{"compound": "Ti₂TaNbO₈", "space_group": "P1, triclinic", "system": "double counting: following, bands: r2scan, kelvin: 600, wavelength: 633", "method": "r2SCAN+DMFT at 600 K with no U on the anions", "DMFT-calculated reflectivity R at λ = 633 nm [%]": 14, "optical absorption coefficient α at λ = 633 nm (DMFT) [per μm]": 6.1, "threshold energy hν for an absorption coefficient of 5 per μm (insulator, DMFT) [eV]": 1.1, "DMFT solar absorptance of an insulating film 200 nm thick [%]": 62}
{"compound": "Cr₃O₄", "space_group": "I4₁/amd, tetragonal", "system": "double counting: fixed, bands: r2scan, kelvin: 600, wavelength: 633", "method": "r2SCAN+DMFT at 600 K with no U on the anions and a fixed double counting", "DMFT-calculated reflectivity R at λ = 633 nm [%]": 29, "optical absorption coefficient α at λ = 633 nm (DMFT) [per μm]": 16.5, "threshold energy hν for an absorption coefficient of 5 per μm (insulator, DMFT) [eV]": 1.5, "DMFT solar absorptance of an insulating film 200 nm thick [%]": 68}